Task: estimate the DFT-HSE06 result for BaCaGa4O8 in Imm2.
Answer: high-frequency dielectric constant ε∞ 3.16, RI 1.78, birefringence δ 0.039, sub-gap reflectivity R 0.079 and electronic polarizability volume 19.5 Å³ per formula unit